Q: What does Boltzmann equation in the hybrid HSE06, with Sn's mass set to 47.9 give for La₂SnO₅ in Pnma, No. 62 (temperature: 300, mass of: Sn, mass: 47.9)?
A: The off-diagonal share of the phonon thermal conductivity at 300 K in an HSE06 BTE calculation with the mass of one atomic species changed is 9.64 %, the Γ_4ph/Γ_total of heat-carrying modes (300 K, BTE, HSE06, modified mass for one element) is 5.1 %, the median mean free path for heat conduction at 300 K from the phonon Boltzmann equation with HSE06 and a modified mass for one element is 62.4 nm, the κL along a at 300 K (HSE06 BTE, one element's mass changed) is 3.53 W/m-K, the BTE-calculated LTC along the b axis at 300 K using the HSE06 hybrid functional with one element assigned a different mass is 7.32 W/m-K and the κ_lat,c (300 K, BTE, HSE06, mass substitution on one element) is 3.57 W/m-K.